Crystal, Space group, Functional, Volume of the conventional unit cell [Å³], Number of formula units Z, Volume per atom [Å³]
MgZnAl4O8, F-43m, DFT (r2SCAN), 527.4, 4, 9.418